1. Ir₂Sb (Fm3̄m): r2SCAN meta-GGA cell volume V (12 atoms) 218.8 Å³
2. AlMgSbTe (Pna2₁): HSE06 hybrid DFT unit-cell volume (Z = 4) 507.5 Å³
3. NaPdCu2ZnBi (Cm): r2SCAN meta-GGA conventional cell volume 199.8 Å³, number of atoms in the cell 12
4. B₇NP₆ (I4̄m2): PET-OMAD-S (machine-learned potential) unit cell volume 299.6 Å³, number of atoms in the cell 28
5. AlNiCaSi₂ (I4̄m2): DFT (PBEsol) unit cell volume (Z = 2) 161.2 Å³
6. PtLaMgGe₂ (I4̄m2): DFT (PBEsol) unit-cell volume 195.8 Å³, number of formula units Z 2
7. Rb2LiAlF6 (P-3m1): r2SCAN meta-GGA unit-cell volume 145.8 Å³, number of formula units Z 1
8. V₃WTi₄C₄ (R3m): SG4 conventional cell volume (hexagonal axes) 428.6 Å³, number of formula units Z 3, volume per atom 11.91 Å³
9. Cd2Zn3S3Se2 (R3m): Stillinger-Weber (force field) cell volume V (hexagonal axes) 687.9 Å³, number of formula units Z 3
10. Mo₂W₆Cr₃ (C2/m): DFT (PBEsol) volume of the unit cell (Z = 2) 319.9 Å³, volume per atom 14.54 Å³
11. HfCr3N4 (Pm-3m): r2SCAN meta-GGA (remark: not the ground state) unit cell volume (8 atoms) 79.16 Å³, volume per atom 9.895 Å³
12. TcTi₂O₆ (P2/m): r2SCAN meta-GGA cell volume V (72 atoms) 766.8 Å³, volume per atom 10.65 Å³
13. MnNiSi (P63/mmc): DFT (PBEsol) unit-cell volume 66.69 Å³, number of formula units Z 2
14. InMn (P4/mmm): r2SCAN meta-GGA conventional cell volume 36.95 Å³, number of atoms in the cell 2
15. Cs₂NiF₆ (caesium hexafluoronickelate(IV)) (Fm3̄m): PET-OMat-S (machine-learned potential) volume of the unit cell (36 atoms) 742.2 Å³
16. Al₆Si₅ (R3̄c): DFT-LDA cell volume V (hexagonal axes, Z = 6) 1235 Å³
17. Heusler YCu2In (Fm-3m): DFT (PBE) unit-cell volume 296.9 Å³, number of atoms in the cell 16
18. AgCd2GaTe4 (Pmn21): HISS unit cell volume (Z = 2) 522.0 Å³
19. CoCu2 (P-3m1): EAM (force field) unit cell volume 34.79 Å³, number of formula units Z 1
20. BaAl2Si2O8 (P-3): DFT (PBEsol) conventional cell volume 189.6 Å³, number of formula units Z 1
21. K₂PtF₆ (potassium hexafluoroplatinate) (P3̄m1): r2SCAN meta-GGA volume of the unit cell (9 atoms) 131.9 Å³
22. SnSb₃₂O₄₇ (P1): r²SCANh unit cell volume 1441 Å³, number of formula units Z 1
23. Pb₂SrBr₅Cl (Cm): DFT (PBEsol) volume of the conventional unit cell 603.5 Å³, number of formula units Z 2
24. Zn₄Ni₄Co₄ZrHf₃ (P4̄3m): DFT (PBEsol) volume of the conventional unit cell 212.1 Å³, number of atoms in the cell 16